Crystal & Symmetry & Functional & Result \\
\hline
RuSF & P3m1 & r2SCAN+rVV10 & conventional cell volume (3 atoms) 45.55 Å³; volume per atom 15.18 Å³ \\
NaBa3Co4N4 & Pma2 & DFT-r2SCAN & unit cell volume (Z = 2) 470.9 Å³; volume per atom 19.62 Å³ \\
GdNi$_3$Sn$_2$ & P6/mmm & DFT-r2SCAN & unit cell volume (18 atoms) 314.3 Å³ \\
A-site-ordered perovskite YCu$_3$Mn$_4$O$_{12}$ & Im$\bar{3}$ & r2SCAN+U & volume of the unit cell 382.4 Å³; number of formula units Z 2 \\
AlScO$_3$ & Pnma & DFT-r2SCAN & unit cell volume (Z = 4) 210.7 Å³ \\
Cu$_3$Ni & I4/mmm & revTPSS & volume of the unit cell 87.91 Å³; number of formula units Z 2 \\
La7Ag8RhO16 & R-3m & B3LYP & conventional cell volume (hexagonal axes, Z = 3) 1838 Å³ \\
Co$_2$Al & P4/mmm & DFT-r2SCAN & volume of the conventional unit cell 68.16 Å³; number of atoms in the cell 6 \\